Computed values

Compound & Functional & Remark & Result \\
\hline
Im-3 IrAs3(110) on F-43m CuI(110) & r²SCAN+rVV10 & - & work of separation (WoS) 1.03 J m⁻²; closest atomic contact across the interface 2.31 angstrom; interface dipole -0.391 eV \\
ZnS (110) [F-43m] covered by Cu$_3$Sn (100) [Pmmn] & r²SCAN+rVV10 & this method failed a lab check: work of separation & work of separation (WoS) 0.785 J m⁻² \\
Li$_3$Sb (110) [Fm-3m] covered by Ti (0001) [P6$_3$/mmc], fit 4 & r²SCAN+rVV10 & this method failed a lab check: work of separation & work of separation (WoS) 1.99 J m⁻² \\
V$_2$O$_5$ (001) [P2$_1$/m] covered by LaMg$_2$ (111) [Fd-3m] & r²SCAN+rVV10 & this method failed a lab check: work of separation & work of separation (WoS) 4.90 J m⁻² \\
RbNdSe$_2$ (10-11) [R-3m] covered by NbAs$_2$ (20-1) [C2/m] & r²SCAN+rVV10 & this method failed a lab check: work of separation & work of separation (WoS) 0.62 J m⁻² \\
InGaAs$_2$ (100) [P-4m2] [zincblende (110)] covered by GaAs (110) [F-43m] & r²SCAN+rVV10 & - & interfacial separation energy per unit area 1.58 J m⁻²; minimum atom–atom separation across the interface 2.46 angstrom; interface dipole -0.03 eV \\
ZnSiN$_2$ (010) [Pna2$_1$] covered by TiAl$_3$ (112) [I4/mmm] & r²SCAN+rVV10 & this method failed a lab check: work of separation & work of separation (WoS) 2.54 J m⁻² \\
Pbcn Mo2C(101) on P-6m2 MoP(10-11) & r²SCAN+rVV10 & - & work of separation (WoS) 4.09 J m⁻²; closest atomic contact across the interface 2.20 angstrom; contact potential difference -0.04 eV \\
Pm-3m LaPd3(100) on Pnma MoO3(100) & r²SCAN+rVV10 & this method failed a lab check: work of separation & work of separation (WoS) 2.27 J m⁻² \\
HfGeO$_4$ (001) [I4$_1$/a] covered by CoF$_2$ (100) [P4$_2$/mnm] & r²SCAN+rVV10 & - & work of separation (WoS) 1.40 J m⁻²; closest atomic contact across the interface 1.98 angstrom; interface dipole 0.70 eV \\
WC (10-10) [P-6m2] covered by Ta$_2$N (11-2-1) [P-31m] & r²SCAN+rVV10 & - & work of separation (WoS) 5.69 J m⁻²; closest atomic contact across the interface 2.04 angstrom; contact potential difference -1.18 eV \\
R-3m Cs2O(0001) on R-3m YOF(0001) & r²SCAN+rVV10 & - & work of separation (WoS) 0.21 J m⁻²; closest atomic contact across the interface 3.17 angstrom; interface dipole -0.24 eV \\
Pm-3m CuAu3(100) on I4/mcm Zr2Si(001) & r²SCAN+rVV10 & - & work of separation (WoS) 4.19 J m⁻²; closest atomic contact across the interface 2.42 angstrom; contact potential difference 0.593 eV \\
Ga$_4$GeO$_8$ (20-1) [C2/m] covered by Ta (111) [Im-3m] & r²SCAN+rVV10 & this method failed a lab check: work of separation & work of separation (WoS) 2.23 J m⁻² \\
Fm-3m CoSi2(111) on Fm-3m Co2MnSi(211), fit 3 & r²SCAN+rVV10 & - & work of separation (WoS) 3.32 J m⁻²; closest atomic contact across the interface 2.28 angstrom; contact potential difference 0.899 eV \\
Si$_3$Ge (112) [P-4m2] [diamond structure (110)] covered by InGaP$_2$ (112) [P-4m2] [zincblende (110)] & r²SCAN+rVV10 & - & interfacial separation energy per unit area 2.56 J m⁻²; minimum atom–atom separation across the interface 2.26 angstrom; interface dipole -0.22 eV \\
TiSi$_2$ (001) [Fddd] covered by Ta$_3$AlC$_2$ (0001) [P6$_3$/mmc] & r²SCAN+rVV10 & - & work of separation (WoS) 4.74 J m⁻²; closest atomic contact across the interface 2.54 angstrom; contact potential difference 1.35 eV \\
BaTiO$_3$ (11-20) [R3m] covered by ZnIn$_2$Se$_4$ (100) [I-4] & r²SCAN+rVV10 & - & work of separation (WoS) 0.35 J m⁻²; closest atomic contact across the interface 2.12 angstrom; interface dipole 1.47 eV \\
V (110) [Im-3m] covered by Cs (110) [Im-3m] & r²SCAN+rVV10 & - & work of separation (WoS) 1.00 J m⁻²; closest atomic contact across the interface 3.50 angstrom; contact potential difference -2.80 eV \\
InSe (0001) [P-6m2] covered by LaOF (101) [P4/nmm] & r²SCAN+rVV10 & - & work of separation (WoS) 0.379 J m⁻²; closest atomic contact across the interface 3.38 angstrom; interface dipole 0.155 eV \\
YGe (010) [Cmcm] covered by ZrN (100) [Fm-3m] & r²SCAN+rVV10 & - & work of separation (WoS) 1.68 J m⁻²; closest atomic contact across the interface 2.54 angstrom; contact potential difference -2.30 eV \\
CaMg$_2$Sb$_2$ (0001) [P-3m1] covered by LaPd$_3$ (110) [Pm-3m] & r²SCAN+rVV10 & this method failed a lab check: work of separation & work of separation (WoS) 2.27 J m⁻² \\
I4/mcm Hf2Ge(112) on Fm-3m Be2C(111) & r²SCAN+rVV10 & this method failed a lab check: work of separation & work of separation (WoS) 1.72 J m⁻² \\
SrIn$_2$P$_2$ (0001) [P6$_3$/mmc] covered by CrBr$_3$ (0001) [R-3] & r²SCAN+rVV10 & - & work of separation (WoS) 0.71 J m⁻²; closest atomic contact across the interface 2.69 angstrom \\